Calculated properties

According to DFT (r2SCAN), TlMnBr3 [Pm-3m] has a total magnetic moment of 0.00 μB/formula unit.
According to DFT (PBEsol), MgCu$_{2}$O$_{3}$ [Pmmn] has a magnetic moment of 0.1 μB per formula unit.
At the optB88-vdW level, Co$_{3}$Ag$_{3}$Cu [Cm] (remark: another spin order may be lower) shows a magnetic moment of 4.98 μB per formula unit.
According to r2SCAN+rVV10, KNa3InBr5 [I4mm] has a M$_{tot}$ of 0.00 μB per formula unit.